First-principles data

formula  space group  theory  result
ScTa2N  I4/mmm  r²SCAN  cell volume 360.0 Å³; number of atoms in the cell 24
triclinic P23 Pd18 S13  P1  r²SCAN  cell volume 980.6 Å³; number of atoms in the cell 54
triclinic Ag2 Al1 Ga1 S1 Se3  P1  LDA  cell volume 180.7 Å³; number of formula units Z 1
C10H12Cl2CuN4O2  P-1  rVV10  cell volume (31 atoms) 312.6 Å³; volume per atom 10.08 Å³
zincblende tin carbide  -  PBEsol  cell volume 127.7 Å³; number of atoms in the cell 8; volume per atom 15.96 Å³
monoclinic Ni6 Sc4 Ti1 V1  C2/m  HISS  cell volume 354.1 Å³; number of formula units Z 2
orthorhombic P1 S1 Y1  Pnma  r²SCAN  cell volume (Z = 8) 480.5 Å³
tetragonal Ba1 Ca1 Hf1 O6 Zr1  I-4  PBEsol  cell volume 273.4 Å³; number of formula units Z 2
YPdP  P-6m2  PET-OMat-S (machine-learned potential)  cell volume 57.11 Å³; number of atoms in the cell 3
monoclinic Hg3 Te4 Tl2  C2/c  PBE  cell volume (36 atoms) 1278 Å³
tetragonal Ag8 Al8 Cd15 O32 W1  I-4  r²SCAN  cell volume (128 atoms) 1829 Å³; volume per atom 14.29 Å³
CrAlGa3  R-3m  r²SCAN  cell volume (hexagonal axes) 264.9 Å³; number of formula units Z 3
3R-tungsten disulfide  -  LDA  cell volume (hexagonal axes) 153.5 Å³; number of formula units Z 3
trigonal In1 S1 Tl1  P3m1  PET-MAD-S 1.6 (machine-learned potential)  cell volume (3 atoms) 82.81 Å³
rhombohedral Ni4 P3 S5  R3  r²SCAN  cell volume (hexagonal axes, 36 atoms) 520.2 Å³; volume per atom 14.45 Å³
half-Heusler LiInGe  F-43m  r²SCAN  cell volume 252.2 Å³; number of formula units Z 4